{"formula": "Sr8LaZr7O24", "sg": "P-1, triclinic", "xc": "r2SCAN0", "conventional cell volume (Z = 1) [Å³]": 563.6}
{"formula": "Ti2TaNbRu2Al10", "sg": "I4/mmm, tetragonal", "xc": "SOGGA", "conventional cell volume [Å³]": 482.4, "number of atoms in the cell": 32}
{"formula": "C15H15N3O5", "sg": "P-1, triclinic", "xc": "r2SCAN+rVV10", "conventional cell volume (Z = 2) [Å³]": 683.2, "volume per atom [Å³]": 8.990}
{"formula": "Hf2MnIr", "sg": "Fm-3m, cubic", "xc": "DFT (r2SCAN)", "conventional cell volume [Å³]": 263.5, "number of formula units Z": 4}
{"formula": "B6P", "sg": "R-3m, rhombohedral", "xc": "DFT (LDA)", "conventional cell volume (hexagonal axes) [Å³]": 355.6, "number of atoms in the cell": 42, "volume per atom [Å³]": 8.466}
{"formula": "PdNi3", "sg": "P21/m, monoclinic", "xc": "MEAM (force field)", "conventional cell volume [Å³]": 96.39, "number of formula units Z": 2}
{"formula": "ScNi4Co", "sg": "F-43m, cubic", "xc": "DFT-PBEsol", "conventional cell volume [Å³]": 288.4, "number of formula units Z": 4}
{"formula": "TaV2Ni", "sg": "Ama2", "xc": "DFT (r2SCAN)", "conventional cell volume (16 atoms) [Å³]": 220.3}
{"formula": "HfIrCoIn", "sg": "Imm2, orthorhombic", "xc": "hybrid DFT (HSE06)", "conventional cell volume [Å³]": 131.9, "number of formula units Z": 2}
{"formula": "LaCuS3", "sg": "P21", "xc": "DFT (r2SCAN)", "conventional cell volume [Å³]": 214.4, "number of atoms in the cell": 10, "volume per atom [Å³]": 21.44}
{"formula": "InGaP2", "sg": "P3m1, trigonal", "xc": "GFN1-xTB (tight binding)", "conventional cell volume [Å³]": 96.45, "number of formula units Z": 1}
{"formula": "AgIn3As2Te2", "sg": "P-4m2, tetragonal", "xc": "DFT (LDA)", "conventional cell volume [Å³]": 237.3, "number of atoms in the cell": 8}